Simulation summary

Sc2MgPt2 (space group Immm) / r²SCAN / Sc 3d projected DOS at the Fermi level (states/eV per Sc atom) 1.18 / Pt 5d projected DOS at the Fermi level (states/eV per Pt atom) 0.12
SrNiRhSb2 (space group P4/nmm) / r²SCAN / Sr 4d projected DOS at the Fermi level (states/eV per Sr atom) 0.39 / Ni 3d projected DOS at the Fermi level (states/eV per Ni atom) 0.69 / Rh 4d projected DOS at the Fermi level (states/eV per Rh atom) 0.54 / Sb 5s projected DOS at the Fermi level (states/eV per Sb atom) 0.055 / Sb 5p projected DOS at the Fermi level (states/eV per Sb atom) 0.39
Ag3SiSe4 (space group I-42m) / r2SCAN+rVV10 / Ag 4d projected DOS at the Fermi level (states/eV per Ag atom) 0.61 / Si 3p projected DOS at the Fermi level (states/eV per Si atom) 0.051 / Se 4p projected DOS at the Fermi level (states/eV per Se atom) 1.38
CuSbAsTe (space group R-3m) / r2SCAN+rVV10 / Te 5p projected DOS at the Fermi level (states/eV per Te atom) 0.79
Mn6C2N (space group P-31m) / r²SCAN / Mn 3d projected DOS at the Fermi level (states/eV per Mn atom) 0.66 / C 2p projected DOS at the Fermi level (states/eV per C atom) 0.10 / N 2p projected DOS at the Fermi level (states/eV per N atom) 0.15
LaSbOTe2 (space group P4/nmm) / r2SCAN+rVV10 / La 5d projected DOS at the Fermi level (states/eV per La atom) 0.004 / La 4f projected DOS at the Fermi level (states/eV per La atom) 0.001 / Sb 5s projected DOS at the Fermi level (states/eV per Sb atom) 0.007 / Sb 5p projected DOS at the Fermi level (states/eV per Sb atom) 0.032 / O 2p projected DOS at the Fermi level (states/eV per O atom) 0.001 / Te 5s projected DOS at the Fermi level (states/eV per Te atom) 0.001
WRh2Pd (space group Pmmn) / r²SCAN / W 5d projected DOS at the Fermi level (states/eV per W atom) 0.63 / Rh 4d projected DOS at the Fermi level (states/eV per Rh atom) 0.64 / Pd 4d projected DOS at the Fermi level (states/eV per Pd atom) 0.43
Ba3IrC4 (space group C2/m) / r²SCAN / Ba 5d projected DOS at the Fermi level (states/eV per Ba atom) 0.55 / Ir 5d projected DOS at the Fermi level (states/eV per Ir atom) 0.15 / C 2p projected DOS at the Fermi level (states/eV per C atom) 0.18
WFeNi2 (space group I4/mmm) / r²SCAN / W 5d projected DOS at the Fermi level (states/eV per W atom) 0.76 / Fe 3d projected DOS at the Fermi level (states/eV per Fe atom) 0.76 / Ni 3d projected DOS at the Fermi level (states/eV per Ni atom) 0.45
LaRhIr2Ga4 (space group R-3m) / r²SCAN / La 5d projected DOS at the Fermi level (states/eV per La atom) 0.57 / La 4f projected DOS at the Fermi level (states/eV per La atom) 0.095 / Rh 4d projected DOS at the Fermi level (states/eV per Rh atom) 0.36 / Ir 5d projected DOS at the Fermi level (states/eV per Ir atom) 0.37 / Ga 4s projected DOS at the Fermi level (states/eV per Ga atom) 0.014 / Ga 4p projected DOS at the Fermi level (states/eV per Ga atom) 0.22
ScMo2B2 (space group P4/mbm) / r²SCAN / Sc 3d projected DOS at the Fermi level (states/eV per Sc atom) 0.27 / Mo 4d projected DOS at the Fermi level (states/eV per Mo atom) 0.53 / B 2p projected DOS at the Fermi level (states/eV per B atom) 0.091
Sc4CuGa3 (space group Pmm2) / r²SCAN / Sc 3d projected DOS at the Fermi level (states/eV per Sc atom) 0.93 / Cu 3d projected DOS at the Fermi level (states/eV per Cu atom) 0.11 / Ga 4s projected DOS at the Fermi level (states/eV per Ga atom) 0.012 / Ga 4p projected DOS at the Fermi level (states/eV per Ga atom) 0.27